Computed values

Q: What does HSE06 + SOC give for InP/In0.25Al0.75As on InP(001)?
A: The CBO (second layer relative to the first layer) is 0.509 eV, the VBO (first layer relative to the second layer) is -0.140 eV, the computed E$_g$(first layer) is 1.38 eV and the computed E$_g$(second layer) is 1.75 eV.

Q: What does r²SCAN+rVV10 give for the Co$_2$B(110)/PrBr$_3$(11$\bar{2}$0) interface?
A: The smallest cross-interface atomic separation is 2.44 angstrom and the interface dipole potential step ΔV is 0.39 eV.

Q: What does r2SCAN give for LaNiBi [F$\bar{4}$3m] (remark: signs depend on the cell's orientation)?
A: The electro-optic coefficient r$_{41}$ is 3.16 pm/V.

Q: What does r2SCAN give for BaSrPd$_4$Sn$_2$ [P$\bar{6}$m2]?
A: The interband ε$_2$ at 0.5 eV is 12, the interband ε$_2$ at 0.75 eV is 6.0, the interband ε$_2$ at 1 eV is 4.2, the interband ε$_2$ at 1.25 eV is 7.1, the interband ε$_2$ at 1.5 eV is 11 and the interband ε$_2$ at 2 eV is 6.8.